Simulation summary

- Mn2Ge4SeTe5 (C2/m): DFT (PBEsol) (remark: not the ground state) conventional cell volume 572.4 Å³, number of formula units Z 2
- Ag5Cu2Au (Pmm2): MACE-MPA-0 (machine-learned potential) volume of the conventional unit cell (8 atoms) 132.2 Å³, volume per atom 16.52 Å³
- TiTa2Sb(PO4)6 (R3): r2SCANh unit cell volume (hexagonal axes) 2840 Å³, number of atoms in the cell 204
- KSnF4 (P4/mmm): DFT (PBE) unit-cell volume (6 atoms) 95.40 Å³
- Sr2AgP (R-3m): DFT (PBEsol) volume of the conventional unit cell (hexagonal axes, 12 atoms) 378.9 Å³, volume per atom 31.58 Å³
- ZrCl4 (P2/c): PBE+D3(BJ) (remark: doubtful) unit cell volume (10 atoms) 272.4 Å³
- LuBiTe3 (R3m): r2SCAN+D4 volume of the unit cell (hexagonal axes) 510.1 Å³, number of formula units Z 3
- PdFeOTe (P4/nmm): DFT (r2SCAN) (remark: doubtful: it relaxed to a cell whose proportions differ from the given one's by over 8%) unit cell volume (8 atoms) 137.1 Å³, volume per atom 17.13 Å³
- Sc4BiSe3 (Pmmm): DFT (PBEsol) conventional cell volume (Z = 1) 170.6 Å³
- WC-type ZrS: AM05 volume of the unit cell (2 atoms) 34.60 Å³
- Ge5Si9 (R3m): DFT (PBEsol) volume of the conventional unit cell (hexagonal axes) 878.9 Å³, number of formula units Z 3
- LiNb6O12 (P-1): DFT (r2SCAN) unit cell volume 430.2 Å³, number of atoms in the cell 38
- Ni2Co5CuAl8 (Amm2): EAM (force field) unit-cell volume (Z = 2) 422.1 Å³
- CaZnO2 (Cmmm): MACE-MPA-0 (machine-learned potential) unit cell volume (Z = 4) 251.1 Å³
- Hf3TiO8 (P-4m2): PET-OMat-S (machine-learned potential) conventional cell volume (12 atoms) 131.9 Å³, volume per atom 10.99 Å³
- NiSi2P3 (Cm): DFT (r2SCAN) unit cell volume (36 atoms) 616.7 Å³, volume per atom 17.13 Å³
- WMoRuPt (Pmmm): optPBE-vdW cell volume 61.09 Å³, number of atoms in the cell 4
- Zr2VS4Se2 (Cm): rev-vdW-DF2 cell volume (18 atoms) 384.7 Å³
- Rb2NiPd3F12 (C2): r2SCAN+U volume of the unit cell (36 atoms) 589.3 Å³
- HfZrMo4 (F-43m): DFT (PBE) volume of the conventional unit cell 436.8 Å³, number of atoms in the cell 24
- NaRhSe2 (R-3m): SCAN conventional cell volume (hexagonal axes) 241.1 Å³, number of formula units Z 3
- Ba2Ir2S5 (P1): DFT (r2SCAN) volume of the unit cell 492.3 Å³, number of atoms in the cell 18
- TiBiFe2O6 (R3): CHGNet 0.3.0 (machine-learned potential) conventional cell volume (hexagonal axes) 364.1 Å³, number of atoms in the cell 30
- TiMoCo2Si2 (Pmc2_1): DFT (PBEsol) volume of the unit cell 148.6 Å³, number of formula units Z 2
- Nb5MoB12 (R-3m): DFT (r2SCAN) unit cell volume (hexagonal axes, 54 atoms) 494.1 Å³, volume per atom 9.150 Å³
- BeSiN2 (Cm): DFT (r2SCAN) unit-cell volume (Z = 6) 200.9 Å³, volume per atom 8.370 Å³
- hexagonal ZnTe (P6_3mc): DFT (r2SCAN) unit cell volume (4 atoms) 114.4 Å³, volume per atom 28.59 Å³
- PbTi2ZrO6 (R32): CHGNet 0.3.0 (machine-learned potential) unit cell volume (hexagonal axes, 30 atoms) 365.3 Å³
- AcTa7O19 (P1): hybrid DFT (HSE06) volume of the unit cell (27 atoms) 366.1 Å³
- Ni4Co2PdSe12 (C2/m): r2SCAN+rVV10 unit-cell volume (Z = 2) 708.3 Å³
- MnFePd2 (I-4m2): DFT (PBEsol) (remark: not the ground state) cell volume (8 atoms) 110.2 Å³
- CdGePAs (Cc): hybrid DFT (HSE06) unit cell volume (16 atoms) 381.6 Å³